| Crystal | Space group | Case | Theory | Remark | Result |
|---|---|---|---|---|---|
| Zr6CO | R32 | - | r2SCAN | - | product of resistivity and electron mean free path along the least favourable axis 36.9 ×10⁻¹⁶ Ω m² |
| EuRhGe3 (101) | I4mm | outermost layer Eu, subsurface Ge | r2SCAN | - | work function 2.5 eV |
| Au2AgIn2Sn | P-4m2 | - | TM | doubtful | density of electronic states g(E) within roughly 0.4 eV on either side of the Fermi level 0.401 states/eV per atom |
| lithium superoxide (LiO2) | P42/mnm | - | PBEsol | - | density of electronic states g(E) within roughly 0.2 eV on either side of the Fermi level 0.995 states/eV per atom; E − E(Pnnm) 208.2 meV per atom |
| cubic Laves phase LaPt2 | - | - | AM05 | - | magnetic moment per atom 0.0 Bohr magnetons per atom |
| Li2TaO3 | Fddd | - | r2SCAN | - | shear modulus of elasticity 72.7 GPa; Young's modulus 182 GPa; Poisson's ratio ν 0.25; mass density 7.05 g/cm3; K 118 GPa; A_U 1.0 |
| ordered Mg0.5Hg0.5Te0.25Se0.75 | Fmm2 | - | HSE06 | - | computed energy gap 1.4 eV |
| CuBr3 | P-1 | - | r2SCAN+rVV10 | - | imaginary part of the interband dielectric function at 3 eV 2.7; imaginary part of the interband dielectric function at 5 eV 0.46 |
| Sc2FeZnC | P4/mmm | (110) surface, ending in FeZnC over 2 Sc and, on the other side, ending in 2 Sc over FeZnC | r2SCAN | - | mean surface energy γ 2.06 J/m2; tensile surface stress averaged over both faces and all in-plane directions 0.8 N/m |
| VGe | P213 | - | PET-OMAD-S (machine-learned potential) | - | formation enthalpy -0.3 eV/atom |
| Sc2ZnAl2 | P4/mbm | - | r2SCAN | - | unscreened Drude ħω_p 3.04 eV; smallest eigenvalue of the unscreened plasma frequency tensor 2.90 eV; lowest-energy plasmon 13.89 eV; plasmonic figure of merit −ε′/ε″ at 633 nm 0.13; α_s (opaque sample) 42 %; T_lum (film thickness 10 nm) 23 % |
| 4H-silicon carbide | - | nearest-neighbor N(C)–F(i) pair | r2SCAN | - | metastable (+/2+) defect level above the top of the valence band 0.78 eV |